Task: estimate the SCAN+rVV10 result for RuFrF6 [#148] (remark: doubtful).
Answer: hole mass (harmonic mean over directions) 7.585 m_e and largest spin moment on one atom 2.151 μB

Q: What does AK13 give for Al2YInN4 [#156]?
A: The hole mass (harmonic mean over directions) is 0.651 m_e.

Task: estimate the rVV10 result for C32H30O8S2 [#2] (remark: doubtful).
Answer: hole mass (harmonic mean over directions) 5.162 m_e

Q: What does DFT (PBEsol) give for Ca6TiO8 [Fm-3m]?
A: The hole mass (harmonic mean over directions) is 1.200 m_e, the shear modulus (Hill average) is 76.07 GPa, the Young's modulus (Hill average) is 186.6 GPa, the elastic constant C11 is 218.9 GPa and the elastic constant C12 is 60.92 GPa.